Computed values

a film of AlB2-type YSi2(10-11) on Nb5N6(10-10) was studied in r2SCAN+rVV10, where its interfacial work of separation equals 2.68 J m-2, its shortest nearest-neighbor distance across the interface equals 1.81 angstrom and its contact potential difference Φ(YSi2) − Φ(Nb5N6) equals 0.51 eV.
Na3MoH8 [I-42m] was studied in r2SCAN meta-GGA, where its effective mass of electrons equals 8.60 mₑ.
Within r2SCAN meta-GGA, Ca2NiCoN2 [P42/mnm] is found to have a modulus of rigidity (G) of 56 GPa.
Within r2SCAN+D3(BJ), S3Sb [P-1, No. 2] is found to have a theoretical bandgap of 0.90 eV.
AsRh4Sc3Te3Ti [P-42m, No. 111] was studied in r2SCAN meta-GGA, where its volume per atom equals 19.6 A^3/atom.
Within SG4, C2TiV2 [R-3m, No. 166] is found to have a wavenumber of the lowest-lying optical phonon at the Brillouin zone centre (negative if imaginary) of 165.9 cm⁻¹.
Within HSE06 hybrid DFT, AlBaIrO6 [P312, No. 149] is found to have a theoretical Eg (direct) of 1.28 eV.
The (0001) surface of Al2CNV4 [P-3m1, No. 164] was studied in RPA, on RPBE's structures, where its CO adsorption energy E_ads calculated within the random-phase approximation (RPA) equals -2.08 eV.
CoTeY4 [Pnma, No. 62] was studied in r2SCAN+rVV10, where its specific surface energy of the easiest face in its most favourable termination equals 0.93 J m-2.
NiO5RaY2 [Immm, No. 71] was studied in r2SCAN+U, where its net spin moment equals 0.00 μB/atom.
S5SeSnZr2 [P3m1, No. 156] (at 1 GPa) was studied in HSE06+D3(BJ), where its theoretical bandgap equals 1.01 eV.
Within diffusion Monte Carlo on cohesion (with LDA's fixed nodes), clinoenstatite (MgO3Si) is found to have an E_coh (DMC) of 5.95 eV atom⁻¹.